Calculated properties

Formula & Symmetry & System & Functional & Remark & Result & lab value \\
\hline
InB5O8(OH)2 & C2 & at 300 K & r2SCAN & - & κ_L along a 16 W/m·K; b-axis lattice thermal conductivity 16 W/m·K; lattice thermal conductivity κ_l in the c direction 15 W/m·K & - \\
InCl3 (indium trichloride) & C2/m & - & PBE & - & formation energy from the elements -1.16 eV atom⁻¹ & formation enthalpy = -128.4 kcal/mol (298 K) \\
Gd2S3-type yttrium sesquioxide & - & excess electron self-trapped as a small polaron & r2SCAN & no self-trapped carrier was found & energy gain upon self-trapping 0.00 eV & - \\
Mo6ScW5 & Immm & - & r2SCAN & - & abs. cross section per particle volume (small sphere in water, 400–700 nm) 11 μm²/μm³; abs. cross section per particle volume (small sphere in water, 700–1350 nm) 4.0 μm²/μm³ & - \\
CuRb2Se4Ta & Fddd & tantalum-site cobalt (Co_{Ta}), defect formation energy minimized over growth conditions & r²SCAN+rVV10 with HSE06 band edges & further charges may be stable & E_form (E_F at midgap) 0.98 eV & - \\
NpPuRb2Se4 & P2/m & - & r²SCAN+rVV10 & - & spin splitting between the valence band edges 1.74 eV; opposite-spin CBM relative to the overall CBM 0.98 eV & - \\
BaPtGe & P213 & - & HSE06 + SOC & - & intrinsic carrier density at 300 K 9.6e+20 cm⁻³; intrinsic carrier density at 600 K 9.8e+20 cm⁻³; intrinsic carrier density at 900 K 1e+21 cm⁻³ & - \\
N3Ti2Y & I4/mmm & pressure: 3 GPa & LDA & - & D(E) averaged from about 0.2 eV below to about 0.2 eV above E_F 0.386 states/eV per atom & - \\
AuCa6Ni2 & Immm & - & r2SCAN & - & distance between nearest nickel atoms 2.28 Å; shortest Ca–Ni bond length 2.86 Å; shortest Ca–Au bond length 3.04 Å & - \\
CHf2Mn2Si2 & C2/m & - & r2SCAN & - & average Bader volume of Hf 13.2 Å3; average Bader volume of Mn 11.5 Å3; average Bader volume of Si 17.4 Å3; average Bader volume of C 11.9 Å3 & - \\
NbO2 & Fm-3m & - & PBEsol & - & D(E) averaged from about 0.2 eV below to about 0.2 eV above E_F 1.163 states/eV per atom; mean Fermi speed 1.896 10⁵ m/s; modulus of rigidity (Hill average) 65.62 GPa; E_Hill 182.9 GPa; total-energy difference E − E_I41/a 203.3 meV/atom; Poisson's ratio (Voigt–Reuss–Hill average) 0.393 & NbO2 (tetragonal, I41/a): shear modulus = 97.7 GPa (298 K, Hill average from single-crystal constants, ultrasonic pulse), Poisson's ratio = 0.319 (296 K, Hill average from single-crystal constants, ultrasonic pulse) \\
NbSe3Ta & P21/m & - & r2SCAN & - & N(E_F) with SOC 0.32 per eV per atom & - \\
Si0.226C0.774:H glass (7 at.% H, mass density 1.979 g cm⁻³) & - & - & r²SCAN+rVV10 & a learned potential made the glass; this method failed its lab check; its conductivities tend to be low & diffuson thermal conductivity (Allen-Feldman) at 300 K 0.989 W/m·K; thermal diffusivity a (T = 300 K) 0.626 mm²/s & - \\
Ca2H2(CN2) & P-3m1 & - & r²SCAN shifted to the HSE06 gap & - & direct-transition absorption onset at α = 1 × 10⁴ cm⁻¹ 5.06 eV; calculated offset of the absorption onset above the band gap 1.03 eV; direct-transition absorption onset at α = 10 × 10⁴ cm⁻¹ 5.11 eV; direct absorption coefficient at 589 nm 0.00 per μm; ideal PCE at 0.5 μm absorber thickness (direct transitions only) 0.0 % & - \\
HfZrTiSe6 & P312 & - & r²SCAN+D3(BJ) & - & lowest zone-center optical phonon frequency (negative if imaginary) 60.10 1/cm & - \\
InLa6Te5 & C2/m & - & r²SCAN+rVV10 & - & N(E_F) with SOC 0.50 per eV per atom & - \\
CuTiW & P4/nmm & - & r2SCAN & - & magnetization M 0.00 μB per atom & - \\
AsSeSn2 & I41/amd & - & r²SCAN+rVV10 & - & unscreened Drude plasma energy 5.75 eV; lowest principal unscreened plasma frequency 3.49 eV; lowest plasmon energy 15.90 eV; solar absorptance of an opaque sample 35 %; VLT (10 nm film) 9 %; bandwidth of hyperbolic dispersion 0.39 eV & - \\
CaOsSi & P4/nmm & - & r2SCAN & - & real part of the dielectric function at 633 nm -0.67; imaginary part of the dielectric constant at a wavelength of 633 nm 8.5 & - \\
cubic cadmium monosulfide & F-43m & -1% strain applied along the [001] axis & PBEsol & - & lowest zone-center optical phonon frequency (negative if imaginary) 231.3 1/cm; directionally averaged lattice thermal conductivity κ_L at 300 K 15.47 W/m·K; phonon thermal conductivity κ_ph in the plane normal to c at 300 K 15.68 W/m·K; lattice contribution to the c-axis thermal conductivity at 300 K 15.07 W/m·K; isotopically pure lattice thermal conductivity κ_pure at 300 K, averaged over x, y and z 16.31 W/m·K & unstrained CdS (P63mc): thermal conductivity = 0.2 W/(cm K) (300 K); unstrained CdS (greenockite, P63mc): thermal conductivity = 14 W/(m K) (in the basal plane), thermal conductivity = 16 W/(m K) (along c) \\
TaVNi14 & P4/mmm & - & r2SCAN & - & N_5d(E_F) of Ta in states/(eV·Ta atom) 0.20; N_3d(E_F) of V in states/(eV·V atom) 0.70; N_3d(E_F) of Ni in states/(eV·Ni atom) 0.85 & - \\
CN4Ta3V2 & P3m1 & - & PET-OMat-S (machine-learned potential) & - & modulus of rigidity (Hill average) 205.0 GPa; E_Hill 506.9 GPa; second-order elastic constant C11 598.4 GPa; second-order elastic constant C12 167.8 GPa; second-order elastic constant C13 152.3 GPa; second-order elastic constant C33 750.0 GPa & - \\
PaRb2Se4U & P2/m & - & r²SCAN+rVV10 & - & formation energy from the elements -1.58 eV atom⁻¹ & - \\
LaSbS2Br2 & P21/c & Sb vacancy, site 4e at 0.23 0.66 0.95 & HSE06 & - & (1+/1−) transition level above the valence band 1.00 eV; (1+/1−) transition level below the conduction band 1.99 eV; (1−/3−) transition level above the valence band 2.33 eV; (1−/3−) transition level below the conduction band 0.66 eV & - \\